First-principles data

Zn₂SnSiAs₄ in I4̄, No. 82, n-type conduction
functional: HSE06+SOC
Seebeck coefficient at 900 K (doping 1e+18 per cm³): -518 μV/K
Seebeck coefficient at 900 K (doping 1e+19 per cm³): -336 μV/K
Seebeck coefficient at 900 K (doping 1e+20 per cm³): -202 μV/K
Seebeck coefficient at 900 K (doping 1e+21 per cm³): -109 μV/K

Ca₃In₂As₄ in Pnnm, No. 58, holes
functional: HSE06+SOC
Seebeck coefficient at 900 K (doping 1e+18 per cm³): 499 μV/K
Seebeck coefficient at 900 K (doping 1e+19 per cm³): 331 μV/K
Seebeck coefficient at 900 K (doping 1e+20 per cm³): 168 μV/K
Seebeck coefficient at 900 K (doping 1e+21 per cm³): 76 μV/K

InSbTe₂ in R3m, No. 160, n-type conduction
functional: r²SCAN+SOC
remark: The undoped crystal's own electrons and holes change the coefficient by 10 μV/K or more up to 10²⁰ per cm³ at 300 K, up to 10²⁰ at 600 K and up to 10²⁰ at 900 K, and the second set's often at heavier doping and lower temperature too. Those values, of which some even have their sign reversed, hang on the overlap, and on giving electrons and holes the same relaxation time. r2SCAN can close a real gap. HSE06 gives these bands no gap
Seebeck coefficient at 900 K (doping 1e+20 per cm³): -55 μV/K
Seebeck coefficient at 900 K (doping 1e+21 per cm³): -106 μV/K

SrLa₄Al₄TiO₁₅ in Cmmm, No. 65, holes
functional: r²SCAN+SOC
Seebeck coefficient at 900 K (doping 1e+18 per cm³): 839 μV/K
Seebeck coefficient at 900 K (doping 1e+19 per cm³): 641 μV/K
Seebeck coefficient at 900 K (doping 1e+20 per cm³): 443 μV/K
Seebeck coefficient at 900 K (doping 1e+21 per cm³): 248 μV/K

benitoite-type BaSi₄O₉, n-type conduction
functional: r²SCAN+SOC
Seebeck coefficient at 900 K (doping 1e+18 per cm³): -588 μV/K
Seebeck coefficient at 900 K (doping 1e+19 per cm³): -391 μV/K
Seebeck coefficient at 900 K (doping 1e+20 per cm³): -205 μV/K
Seebeck coefficient at 900 K (doping 1e+21 per cm³): -88 μV/K

Ba2MgMoO6 in Fm-3m, holes
functional: HSE06+SOC
Seebeck coefficient at 900 K (doping 1e+18 per cm³): 858 μV/K
Seebeck coefficient at 900 K (doping 1e+19 per cm³): 659 μV/K
Seebeck coefficient at 900 K (doping 1e+20 per cm³): 461 μV/K
Seebeck coefficient at 900 K (doping 1e+21 per cm³): 263 μV/K

ZrSnTe₄ in Cmc2₁, No. 36, n-type conduction
functional: HSE06+SOC
Seebeck coefficient at 900 K (doping 1e+18 per cm³): -18 μV/K
Seebeck coefficient at 900 K (doping 1e+19 per cm³): -323 μV/K
Seebeck coefficient at 900 K (doping 1e+20 per cm³): -246 μV/K
Seebeck coefficient at 900 K (doping 1e+21 per cm³): -88 μV/K

Ba₂SrTeO₆ in R3̄, No. 148, n-type conduction
functional: HSE06+SOC
Seebeck coefficient at 900 K (doping 1e+18 per cm³): -536 μV/K
Seebeck coefficient at 900 K (doping 1e+19 per cm³): -339 μV/K
Seebeck coefficient at 900 K (doping 1e+20 per cm³): -160 μV/K

V2O5 in Pnma, electrons
functional: r²SCAN+SOC
Seebeck coefficient at 900 K (doping 1e+18 per cm³): -797 μV/K
Seebeck coefficient at 900 K (doping 1e+19 per cm³): -599 μV/K
Seebeck coefficient at 900 K (doping 1e+20 per cm³): -401 μV/K
Seebeck coefficient at 900 K (doping 1e+21 per cm³): -203 μV/K

K2NiAs2 in Cmcm, electrons
functional: r²SCAN+SOC
remark: The undoped crystal's own electrons and holes change the coefficient by 10 μV/K or more up to 10¹⁸ per cm³ at 300 K, up to 10¹⁹ at 600 K and up to 10²⁰ at 900 K, and the second set's often at heavier doping and lower temperature too. Those values hang on the gap, and on giving electrons and holes the same relaxation time. r2SCAN usually makes a gap too narrow. HSE06 gives these bands a gap of 1.41 eV
Seebeck coefficient at 900 K (doping 1e+18 per cm³): -155 μV/K
Seebeck coefficient at 900 K (doping 1e+19 per cm³): -168 μV/K
Seebeck coefficient at 900 K (doping 1e+20 per cm³): -233 μV/K
Seebeck coefficient at 900 K (doping 1e+21 per cm³): -143 μV/K

BABF in P6₃/m, No. 176, holes
functional: r²SCAN+SOC
remark: The holes are so heavy that they may hop rather than move in bands, which the calculation assumes
Seebeck coefficient at 900 K (doping 1e+18 per cm³): 874 μV/K
Seebeck coefficient at 900 K (doping 1e+19 per cm³): 676 μV/K
Seebeck coefficient at 900 K (doping 1e+20 per cm³): 477 μV/K
Seebeck coefficient at 900 K (doping 1e+21 per cm³): 278 μV/K

lanthanum dioxymonocyanamide in P3̄m1, No. 164, holes
functional: r²SCAN+SOC
Seebeck coefficient at 900 K (doping 1e+18 per cm³): 869 μV/K
Seebeck coefficient at 900 K (doping 1e+19 per cm³): 671 μV/K
Seebeck coefficient at 900 K (doping 1e+20 per cm³): 472 μV/K
Seebeck coefficient at 900 K (doping 1e+21 per cm³): 272 μV/K

LaScTeO₆ in P3̄1c, No. 163, holes
functional: HSE06+SOC
Seebeck coefficient at 900 K (doping 1e+18 per cm³): 848 μV/K
Seebeck coefficient at 900 K (doping 1e+19 per cm³): 649 μV/K
Seebeck coefficient at 900 K (doping 1e+20 per cm³): 451 μV/K
Seebeck coefficient at 900 K (doping 1e+21 per cm³): 256 μV/K

LaSb₃O₉ in Cmcm, No. 63, holes
functional: r²SCAN+SOC
Seebeck coefficient at 900 K (doping 1e+18 per cm³): 739 μV/K
Seebeck coefficient at 900 K (doping 1e+19 per cm³): 541 μV/K
Seebeck coefficient at 900 K (doping 1e+20 per cm³): 343 μV/K
Seebeck coefficient at 900 K (doping 1e+21 per cm³): 148 μV/K

Na₅WO₄N in Cmc2₁, No. 36, holes
functional: r²SCAN+SOC
remark: The holes are so heavy that they may hop rather than move in bands, which the calculation assumes
Seebeck coefficient at 900 K (doping 1e+18 per cm³): 924 μV/K
Seebeck coefficient at 900 K (doping 1e+19 per cm³): 725 μV/K
Seebeck coefficient at 900 K (doping 1e+20 per cm³): 527 μV/K
Seebeck coefficient at 900 K (doping 1e+21 per cm³): 330 μV/K

M-yttrium tantalate in C2/c, No. 15, n-type conduction
functional: r²SCAN+SOC
Seebeck coefficient at 900 K (doping 1e+18 per cm³): -780 μV/K
Seebeck coefficient at 900 K (doping 1e+19 per cm³): -582 μV/K
Seebeck coefficient at 900 K (doping 1e+20 per cm³): -384 μV/K
Seebeck coefficient at 900 K (doping 1e+21 per cm³): -191 μV/K